Computed values

Task: estimate the r2SCAN (on a learned potential's structures, which DFT didn't relax again where its forces were small, with any size correction from that potential's own relaxations) result for LiNbO3-type GeMgO₃ (ion: O, by: vacancy, directions: 3).
Answer: 3D O vacancy migration barrier 0.74 eV